Simulation summary

According to DFT (r2SCAN), LaMgAu4Zn2 (space group R-3m) has a La-site Vzz of -2.89 ×10²¹ V/m², a lanthanum electric field gradient (EFG) asymmetry parameter of 0.00, a magnitude of the La quadrupole coupling constant of 14.4 MHz, a maximum lanthanum nuclear quadrupole resonance (NQR) frequency of 3.09 MHz, a Mg-site Vzz of 0.35 ×10²¹ V/m² and a magnesium electric field gradient (EFG) asymmetry parameter of 0.00.
At the r2SCAN+rVV10 level, SrAg2SnSe4 (space group I222) shows an Ag-site Vzz of -12.4 ×10²¹ V/m², a silver electric field gradient (EFG) asymmetry parameter of 0.71, a Sr-site Vzz of -1.89 ×10²¹ V/m², a strontium electric field gradient (EFG) asymmetry parameter of 0.08, a magnitude of the Sr quadrupole coupling constant of 13.9 MHz and a maximum strontium nuclear quadrupole resonance (NQR) frequency of 2.32 MHz.
According to hybrid DFT (HSE06), Rb3PmEr2S6 (space group C2/m) (remark: 4f levels left out) has a theoretical electronic band gap of 3.2 eV.
At the r2SCAN+rVV10 level, C5H4AgF3N2O3S (space group C2/c) shows an Ag-site Vzz of -16.1 ×10²¹ V/m², a silver electric field gradient (EFG) asymmetry parameter of 0.41, a S-site Vzz of 2.31 ×10²¹ V/m², a sulfur electric field gradient (EFG) asymmetry parameter of 0.62, a magnitude of the S quadrupole coupling constant of 3.87 MHz and a maximum sulfur nuclear quadrupole resonance (NQR) frequency of 2.06 MHz.
According to DFT-PBEsol, MgHfF6 (space group Fm-3m) has a lowest zone-center optical phonon frequency (negative if imaginary) of 33.42 cm-1, an ε∞ (isotropic average) of 1.984, a n∞ (orientational average) of 1.408 and a Δn (ne − no) of 0.000.
At the rev-vdW-DF2 level, TiReSe2Te2 (space group C2/m) shows a D(E) averaged from about 0.4 eV below to about 0.4 eV above EF of 0.479 states/eV per atom.
At the DFT (r2SCAN) level, Pt6Al2B (space group Fm-3m) (remark: elastically unstable) shows an elastic stiffness C11 of 299 GPa, an elastic stiffness C12 of 195 GPa and an elastic stiffness C44 of -9.4 GPa.
At the r2SCAN+rVV10 level, AgScP2Se6 (space group P-31c) shows an Ag-site Vzz of -1.23 ×10²¹ V/m², a silver electric field gradient (EFG) asymmetry parameter of 0.00, a Sc-site Vzz of -1.59 ×10²¹ V/m², a scandium electric field gradient (EFG) asymmetry parameter of 0.00, a magnitude of the Sc quadrupole coupling constant of 8.47 MHz and a maximum scandium nuclear quadrupole resonance (NQR) frequency of 1.81 MHz.
According to the study of adsorption in HSE06+D4 (starting from r2SCAN's structures), the (111) surface of Na2Sr6Ni (space group Fm-3m) has an energy of adsorption of hydrogen from D4-corrected HSE06 of -0.84 eV, an adsorption energy E_ads of CO calculated using HSE06 with the D4 dispersion correction of -1.32 eV and a difference in adsorption energies (H minus CO) at the HSE06-D4 level of 0.48 eV.
According to r2SCAN+rVV10, BaIr2F12 (space group P-1) has an elastic stiffness C11 of 58.0 GPa, an elastic stiffness C12 of 18.3 GPa, an elastic stiffness C13 of 18.2 GPa, an elastic stiffness C22 of 46.6 GPa, an elastic stiffness C23 of 17.1 GPa and an elastic stiffness C33 of 45.2 GPa.
At the r2SCAN+rVV10 level, RbYCuBr6 (space group P1) shows a hull distance of 56 meV atom⁻¹, an E_coh per atom of 3.53 eV atom⁻¹ and a mass density of 3.91 g cm⁻³.
According to r2SCAN+U, BaCrF5 (space group P212121) has a bulk modulus divided by modulus of rigidity of 1.90, a longitudinal sound velocity vL of 4.18 km s⁻¹, a sound velocity vT (shear mode) of 2.32 km s⁻¹, an average sound velocity of 2.59 km s⁻¹, a characteristic Debye temperature Θ of 320 K and a minimal lattice thermal conductivity (k_min) of 0.85 W/m-K.
According to r2SCAN+rVV10 with HSE06 band edges, a MgTe(11-20) (P63mc)/CaO(100) (Fm-3m) stack has a VBO (film − the substrate) of 2.03 eV and a CBO (film − the substrate) of -0.173 eV.
According to r2SCAN+rVV10, HfSe3 (space group P21/m) has a theoretical minimum direct band gap of 0.81 eV and a theoretical Eg^SOC of 0.41 eV. When HfSe3 (P21/m) is measured, the optical gap is 1.02 eV (ZrSe3 type, diffuse reflectance spectroscopy).
According to DFT (r2SCAN), CaGdON (space group P4/mmm) has a hull distance of 50 meV atom⁻¹, an E_coh per atom of 5.88 eV atom⁻¹ and a mass density of 6.41 g cm⁻³.
According to r2SCAN+rVV10, YCdInCl6 (space group P-31c) has an incompressibility of 20 GPa.
According to DFT (LDA), ZnSe (space group P42/mnm) has a ΔHf of -0.6 eV atom⁻¹. Experiment gives ZnSe (F-43m) a formation enthalpy of -163.2 kJ/mol (298 K).
According to r2SCAN+rVV10, a Si2CN4(100) (Aea2)/Pt(111) (Fm-3m) stack (remark: this method missed its lab check) has an electronic contribution to the film's out-of-plane dielectric constant of 2.89.
According to DFT (r2SCAN), Ti4CBi2 (space group I4/mmm) has a per-atom electron population of the occupied Ti(3d) states of 2.9, a band center ε_3d − EF of occupied Ti states of -2.04 eV, a per-atom electron population of the occupied C(2p) states of 3.4, a band center ε_2p − EF of occupied C states of -4.07 eV, a per-atom electron population of the occupied Bi(6s) states of 1.7 and a band center ε_6s − EF of occupied Bi states of -11.77 eV.
At the DFT (r2SCAN) level, MgRh2PdB (space group P4/mmm) shows a mean Bader basin volume V_Bader of Mg of 5.8 Å^3, a mean Bader basin volume V_Bader of Rh of 19.2 Å^3, a mean Bader basin volume V_Bader of Pd of 18.7 Å^3 and a mean Bader basin volume V_Bader of B of 6.1 Å^3.
At the SG4 level, BaLuCuSe3 (space group Cmcm) shows a lowest zone-center optical phonon frequency (negative if imaginary) of 44.52 cm-1.
According to a fit to the RPA's screening (on r2SCAN's bands), perovskite LaScO3 has a screening parameter of 1.44 Å⁻¹.
According to rev-vdW-DF2, Hf substituting for V in tetragonal scheelite BiVO4 (space group I41/a) (1 in 4) has a theoretical max. energy gap near EF of 1.731 eV and a theoretical energy of the lowest unoccupied state relative to the highest occupied state of 0.000 eV.
According to r2SCAN with HSE06 band edges, Mg on Y's site in YWN3 (space group P21/m) (in equilibrium with the phases into which the crystal would decompose) has a formation energy at the VBM for charge state +3 of 1.88 eV, a formation energy at the VBM for charge state +2 of 2.79 eV, a formation energy at the VBM for charge state +1 of 3.89 eV and a formation energy at the VBM for charge state -1 of 4.24 eV.